| compound | space group | system | method | remark | result |
|---|---|---|---|---|---|
| beta-AgCuPO4 | - | (102) facet, outermost layer AgO, subsurface a half-occupied layer of O, a half-occupied layer of O, P, Cu, PO and 2 O | DFT (r2SCAN) | - | filled surface states above valence top 0.24 eV; empty surface states below conduction bottom 0.33 eV; tensile surface stress averaged over directions 0.1 N/m |
| monoclinic Ba2Gd(BO3)2Cl | P21/m, no. 11 | (100) facet, outermost layer O, subsurface Ba | DFT (r2SCAN) | - | filled surface states above valence top 0.36 eV; empty surface states below conduction bottom 0.13 eV; tensile surface stress averaged over directions 0.8 N/m |
| In6IrO12 | R-3 | (21-34) surface, ending in O over In6IrO10 | DFT (r2SCAN) | - | filled surface states above valence top 0.33 eV; tensile surface stress averaged over directions 0.8 N/m |
| double perovskite LiLa2IrO6 | - | (010) facet, outermost layer O, subsurface O | DFT (r2SCAN) | - | filled surface states above valence top 0.25 eV; tensile surface stress averaged over directions -0.1 N/m |
| monoclinic YCrO4F | C2/m, no. 12 | (100) facet, outermost layer O, subsurface F and Cr | DFT (r2SCAN) | - | filled surface states above valence top 0.31 eV; tensile surface stress averaged over directions 1.0 N/m |
| monoclinic TbMoO4F | P21/c, no. 14 | (010) facet, outermost layer O, subsurface O | DFT (r2SCAN) | 4f levels left out | filled surface states above valence top 0.19 eV; tensile surface stress averaged over directions 0.7 N/m |
| triclinic Na4FeO4 | P-1, no. 2 | (1-12) facet, outermost layer O (out of Na4O4), subsurface Na (out of Na2FeO2), NaFeO2 (out of Na2FeO2), Na4O3 (out of Na4O4) and Na2FeO2 | r2SCAN+U | - | filled surface states above valence top 0.39 eV; empty surface states below conduction bottom 0.17 eV; tensile surface stress averaged over directions 0.3 N/m |
| orthorhombic BaMgF4 | Cmc21, no. 36 | (010) facet, outermost layer F, subsurface F and Ba | DFT (r2SCAN) | - | filled surface states above valence top 0.32 eV; tensile surface stress averaged over directions 0.5 N/m |
| scheelite-type KTcO4 | I41/a, no. 88 | (110) facet, outermost layer O, subsurface O | DFT (r2SCAN) | - | filled surface states above valence top 0.23 eV; tensile surface stress averaged over directions 0.2 N/m |
| monoclinic SrCaLaBiO6 | Pc, no. 7 | (010) facet, outermost layer O, subsurface O and SrO | DFT (r2SCAN) | - | filled surface states above valence top 0.49 eV; empty surface states below conduction bottom 0.70 eV; tensile surface stress averaged over directions 0.4 N/m |
| monoclinic ZrGe2O6 | C2/c, no. 15 | (110) facet, outermost layer O, subsurface O and Zr | DFT (r2SCAN) | - | filled surface states above valence top 0.24 eV; tensile surface stress averaged over directions 1.7 N/m |